Crystal	Symmetry	Case	Theory	Result
hexagonal Ti6CuSe2	P-62m	-	r²SCAN	bulk modulus 140 GPa
cubic double perovskite Cs2AgFeBr6	-	-	r2SCAN+U+rVV10	formation energy -1.24 eV per atom
triclinic C16H20Cl2FeMnN6O2	P-1	-	r2SCAN+rVV10	shear modulus 8.4 GPa; Young's modulus 21.5 GPa; Poisson ratio 0.27; density 1.83 g/cm³; hydrostatic bulk modulus 15.2 GPa; universal anisotropy index 0.87
TiTa2C3	Immm	-	r²SCAN	compliances at 0 K (S11) 1.90 1/TPa; compliances at 0 K (S22) 1.55 1/TPa; compliances at 0 K (S33) 1.92 1/TPa; compliances at 0 K (S12) -0.24 1/TPa; compliances at 0 K (S13) -0.56 1/TPa; compliances at 0 K (S23) -0.25 1/TPa
tetragonal Ba2Mg3AuSn4	P-4m2	-	r²SCAN	volume 28.3 Å³ per atom
2H-molybdenum disulfide	P6_3/mmc	O_S–Se_S	r²SCAN	lowest energy found relative to the nearest pair (charge 0, 4.44 Å apart) 0.02 eV; lowest energy found relative to the nearest pair (charge 0, 4.77 Å apart) 0.02 eV
tetragonal NbVO5	P4/n	-	r²SCAN	density 4.03 g/cm³; energy above competing phases 7 meV/atom; cohesive energy 6.33 eV/atom
SrCa2SSe2	Immm	-2.4% biaxial strain in the (001) plane	QSGW	theoretical smallest direct gap 4.633 eV
MgPt5As	P4/mmm	-	PBEsol with spin–orbit coupling	resistivity at 300 K (a) 21 μΩ cm; resistivity at 300 K (c) 23 μΩ cm
C4H12N6O4S2	C2/c	-	HSE06	theoretical band gap 3.01 eV
tetragonal HfMoSn4	I4/mcm	-	r²SCAN	resistivity times mean free path along worst axis 47.0 ×10⁻¹⁶ Ω m²
monoclinic Sr2ZnAl2	C2/m	-	r²SCAN	elastic constant (C44) 30.3 GPa; elastic constant (C55) 17.9 GPa; elastic constant (C66) 23.8 GPa; elastic constant (C15) 2.5 GPa; elastic constant (C25) -4.0 GPa; elastic constant (C35) 4.5 GPa